Computed values

According to r2SCAN meta-GGA, BaCa5As6 (Amm2) has a mean distance from Ba to its 6 nearest neighbours of 3.185 Å.